Ta3MnRu2 in Cmmm by r2SCAN meta-GGA => NN Ta–Mn separation 2.63 Å, NN Ta–Ru separation 2.68 Å